compound; symmetry; case; functional; E_ZPL (electron capture, initial charge 0) [eV]; reorganization energy for electron capture by the q = 0 defect [eV]; mean phonon energy Eph for capture of an electron by the 0 charge state [meV]; lower-bound estimate of the Huang–Rhys parameter S for electron trapping in charge state 0; classical barrier for nonradiative electron capture in the 0 charge state [eV]; emission peak energy for radiative electron capture in charge state 0 [eV]
Ca2P2S6; P21/c; As on S's site, site 4e at 0.27 0.69 0.95; r²SCAN with HSE06 band edges; 2.40; 0.60; 34; 17.5; 1.35; 1.80
Pb(OH)Cl; C2/m; N on O's site; r²SCAN+rVV10 with HSE06 band edges; 2.65; 0.74; 34; 21.9; 1.23; 1.91